{"formula": "W2Mo3S4Se6", "sg": "Cm", "case": "sheet, 1 layer", "xc": "PET-OMat-S+D3(BJ) (machine-learned potential)", "cleavage energy [J/m²]": 0.53}
{"formula": "SrF4", "sg": "C2/m", "case": "holes", "xc": "r2SCAN + SOC", "Seebeck coefficient at 600 K (doping 1e+18 per cm³) [μV/K]": 855, "Seebeck coefficient at 600 K (doping 1e+19 per cm³) [μV/K]": 656, "Seebeck coefficient at 600 K (doping 1e+20 per cm³) [μV/K]": 458, "Seebeck coefficient at 600 K (doping 1e+21 per cm³) [μV/K]": 260}
{"formula": "Fe4LiNi15", "sg": "No. 123", "xc": "r²SCAN", "density [g/cm³]": 8.56, "energy above competing phases [meV/atom]": 9, "cohesive energy [eV/atom]": 4.60, "states at Fermi level [per eV per atom]": 0.53}
{"formula": "Al2Na2OSe3", "sg": "No. 5", "xc": "r2SCAN+D4", "volume [Å³ per atom]": 21.7}